Simulation summary

hexagonal Ni₂NbSb [P6₃/mmc, No. 194] by DFT (r2SCAN) → Vzz at the Ni nucleus -0.64 ×10²¹ V/m², asymmetry parameter of the electric field gradient at Ni 0.00, magnitude of the Ni quadrupole coupling constant 2.49 MHz, max. NQR freq. (Ni) 1.25 MHz, Vzz at the Nb nucleus -3.01 ×10²¹ V/m², asymmetry parameter of the electric field gradient at Nb 0.00
tetragonal Sc₁₀CuAu [I4/mmm, No. 139] by PBEsol+SOC → total magnetic moment per atom 0.24 Bohr magnetons per atom